Computed values

When monoclinic Cd2ZrF8·6H2O [C2/c, no. 15] is calculated with r²SCAN+rVV10, the volume is 9.4 Å^3/atom.
When tetragonal CaCo4In6 (1 0 0) [I-42m, no. 121] (slab thickness = 9.9 Å) is calculated with r2SCAN, the mean nearest-neighbor separation is 2.569 Å, the extent of the slab's atomic coordinates along the surface normal is 8.944 Å and the shortest interatomic contact is 2.283 Å.
We ran r²SCAN+U on rhombohedral Fe3O24P6V [R3, no. 146] and found that its mean net atomic charge of Fe from Bader analysis is 2.10 e, its mean net atomic charge of V from Bader analysis is 2.51 e, its mean net atomic charge of P from Bader analysis is 3.90 e and its mean net atomic charge of O from Bader analysis is -1.34 e.
We ran r2SCAN on Ba3Mg2PuO9 [P-3m1] and found that its PDOS(E_F) of barium 5d orbitals per eV per atom of Ba is 0.026, its PDOS(E_F) of plutonium 6d orbitals per eV per atom of Pu is 0.001, its PDOS(E_F) of plutonium 5f orbitals per eV per atom of Pu is 0.012 and its PDOS(E_F) of oxygen 2p orbitals per eV per atom of O is 0.23.
When orthorhombic CrNb6Ru5 [Cmmm, no. 65] is calculated with r2SCAN, the PDOS(E_F) of niobium 4d orbitals per eV per atom of Nb is 1.14, the PDOS(E_F) of chromium 3d orbitals per eV per atom of Cr is 0.37 and the PDOS(E_F) of ruthenium 4d orbitals per eV per atom of Ru is 0.88.
We ran r²SCAN+rVV10 on tetragonal Co6HfNbSc4 [I4/mmm, no. 139] and found that its theoretical VBM–CBM gap is 0.00 eV.
When orthorhombic Al5Cu4La2 [Fmmm, no. 69] is calculated with r2SCAN, the elastic stiffness C44 is 56.8 GPa, the elastic stiffness C55 is 77.7 GPa and the elastic stiffness C66 is 37.8 GPa.
We ran r2SCAN on cubic Bi5Gd3O12 [I-43m, no. 217] and found that its ω_max is 658 1/cm, its highest Γ-point LO phonon wavenumber is 641 1/cm, its phonon band center is 278 1/cm, its θ_D (from mean phonon frequency) is 533 K, its width of the largest phonon bandgap is 14 1/cm and its zero-point vibrational energy (ZPVE) is 51.6 meV atom⁻¹.
We ran r2SCAN on hexagonal CuNi6Sb [P-6m2, no. 187] and found that its shear modulus of elasticity is 72.4 GPa, its Young's modulus (Y) is 193 GPa, its lateral contraction ratio ν is 0.33, its ρ is 9.55 g/cm3, its bulk modulus under hydrostatic loading is 191 GPa and its universal elastic anisotropy index is 0.21.
When CoCrO3 [R-3] (temperature: 300) is calculated with Boltzmann equation in r²SCAN (remark: without scattering by spins), the directionally averaged lattice thermal conductivity κ_L at 300 K from the r2SCAN phonon BTE is 59.46 W m-1 K-1, the minimum over directions of the r2SCAN lattice thermal conductivity (LTC) at 300 K is 56.0 W m-1 K-1 and the κ_L anisotropy (max/min) at 300 K from the r²SCAN phonon BTE is 1.18.
When orthorhombic F4RbSc (1 1 0) [Cmcm, no. 63] is calculated with r²SCAN+rVV10, the γ_surf is 0.53 J/m2.
We ran r2SCAN on Ca2WO5 [C2] and found that its elastic stiffness C11 is 127 GPa, its elastic stiffness C12 is 59.8 GPa, its elastic stiffness C13 is 60.0 GPa, its elastic stiffness C22 is 100 GPa, its elastic stiffness C23 is 72.2 GPa and its elastic stiffness C33 is 190 GPa.
When cubic BGa2Rh6 [Fm-3m, no. 225] is calculated with r2SCAN, the E_f is -0.38 eV per atom.
We ran TM on monoclinic Br5Li2Ni [Cm, no. 8] and found that its net spin moment is 0.00 μ_B/atom.
When rhombohedral Ge3N8Si3 [R3, no. 146] (+3% [0001] uniaxial strain) is calculated with HSE06, the theoretical VBM–CBM gap is 4.42 eV.
When monoclinic Co2Te3V [P2_1/m, no. 11] is calculated with r²SCAN+rVV10, the N(E_F) is 0.39 per eV per atom.
When ZrCuSiAs-type AsLaMnO is calculated with r2SCAN, the mean Bader basin volume V_Bader of La is 20.0 Å3, the mean Bader basin volume V_Bader of Mn is 13.9 Å3, the mean Bader basin volume V_Bader of As is 29.5 Å3 and the mean Bader basin volume V_Bader of O is 13.5 Å3.
We ran r²SCAN shifted to the HSE06 gap + spin-orbit coupling on tetragonal BiCs2PSr2 [P4mm, no. 99] and found that its theoretical optical absorption onset relative to E_g is 0.35 eV, its direct-transition absorption onset at α = 10 × 10⁴ cm⁻¹ is 2.21 eV, its absorption coefficient at 589 nm from direct transitions is 7.6 per μm and its ideal solar conversion efficiency of a 0.5 micron thick PV cell without phonon-assisted absorption is 25.3 %.
We ran r²SCAN+U on triclinic CrIn2O6Zn [P1, no. 1] and found that its elastic stiffness C44 is 62.8 GPa, its elastic stiffness C55 is 46.3 GPa, its elastic stiffness C66 is 74.0 GPa, its elastic stiffness C14 is 7.5 GPa, its elastic stiffness C15 is -5.2 GPa and its elastic stiffness C16 is -12.3 GPa.
When Lu2MgSe4 [Fd-3m] (at 600 K) is calculated with r²SCAN+rVV10, the median MFP of heat-carrying phonons is 57 nm, the median speed of heat-carrying phonons is 1.8 km/s and the median relaxation time τ of the heat carriers is 27 ps.
When K2HfGe2O7 [C2/c] is calculated with r2SCAN, the mean net atomic charge of K from Bader analysis is 0.86 e, the mean net atomic charge of Hf from Bader analysis is 2.79 e, the mean net atomic charge of Ge from Bader analysis is 2.47 e and the mean net atomic charge of O from Bader analysis is -1.35 e.
When monoclinic NOSe2Y3 [C2/m, no. 12] is calculated with r2SCAN, the average LO phonon energy is 42 meV.
We ran HSE06 on CsNiPaSe3 [P21/m] and found that its max abs(m) in Ni atomic spheres is 0.94 μB and its max abs(m) in Pa atomic spheres is 0.86 μB.
We ran r2SCAN on hexagonal CHo5Si3 [P6_3/mcm, no. 193] and found that its abs. cross section per particle volume (small sphere in water, 400–700 nm) is 15 μm²/μm³ and its abs. cross section per particle volume (small sphere in water, 700–1350 nm) is 6.5 μm²/μm³.